First-principles data

Q: What does r²SCAN+U give for HgAlCrF5 [Imma, No. 74]?
A: The largest atomic moment is 2.98 μB, the magnetisation is 0.00 T and the lead of parallel spins over the best other order is -9 meV per magnetic atom.

Q: What does r2SCAN meta-GGA give for Ti2Mn3Si [P63/mmc, No. 194]?
A: The density is 5.98 g/cm³ and the states at Fermi level is 0.70 per eV per atom.

Task: estimate the DFT-LDA result for anti-CdI2-type tantalum hemicarbide (under an applied pressure of 9 GPa).
Answer: density of states within about 0.2 eV of the Fermi level 0.241 states/eV per atom

Q: What does CHGNet 0.3.0+D3(BJ) (machine-learned potential) give for a two-dimensional structure of tetradymite-type Sb2SeTe2 (N = 2 layers)?
A: The cleavage energy is 0.4 J/m².

Q: What does AM05 give for C_N (3-fold site) in Sr6GaN5 [P63/mcm, No. 193] (1 of 10 replaced) (remark: doubtful: it includes the strain energy of another functional's geometry)?
A: The substitution energy is 3.6 eV.

Task: estimate the r2SCAN meta-GGA result for K2BaFe6O11 [P4bm, No. 100].
Answer: density 3.88 g/cm³, energy above competing phases 17 meV/atom and cohesive energy 5.04 eV/atom

Q: What does DFT (PBEsol) give for A15 Nb3Ir?
A: The lowest optical phonon at the zone centre (negative if imaginary) is 107.9 cm⁻¹, the electron-phonon coupling constant λ is 0.667 and the electrons' mean free path at 300 K is 3.867 nm.

Task: estimate the r²SCAN+rVV10 result for NaAuTe [Pnma, No. 62].
Answer: computed least direct gap 1.40 eV

Task: estimate the DFT (PBE) result for the (11-20) surface of GaAlN2 [P3m1] (7.9 Å film) (remark: doubtful: the cell isn't fully relaxed).
Answer: computed band gap 2.0 eV

Task: estimate the vdW-DF3-opt2 result for Ge3Sb2As4Te [R3m].
Answer: density 5.37 g/cm³, energy above competing phases 70 meV/atom and states at Fermi level 0.16 per eV per atom

Q: What does r2SCAN meta-GGA give for Na2SO4·H2O [P21]?
A: The energy of formation is -1.7 eV per atom.

Q: What does r2SCAN meta-GGA give for Li2Lu5H2Te6 [P-3m1, No. 164]?
A: The density is 8.05 g/cm³, the energy above competing phases is 173 meV/atom, the cohesive energy is 3.98 eV/atom and the states at Fermi level is 0.35 per eV per atom.

Q: What does DD-r²SCANH with spin-orbit coupling give for Cs2NiCl6 [Fm-3m]?
A: The computed band gap is 2.9 eV.

Q: What does HSE06 hybrid DFT give for KPaO3 [Pm-3m]?
A: The computed least direct gap is 5.38 eV.

Q: What does DFT (PBE) give for Lu2Hf3O9 [P1, No. 1]?
A: The density is 9.92 g/cm³, the energy above competing phases is 38 meV/atom and the cohesive energy is 7.43 eV/atom.

Task: estimate the DFT (PBEsol) result for the L12 PtAu3 (111) surface (slab thickness = 7.0 Å) (remark: doubtful: the k-mesh, or the interpolation on it, may be too coarse).
Answer: density of states within about 0.2 eV of the Fermi level 0.417 states/eV per atom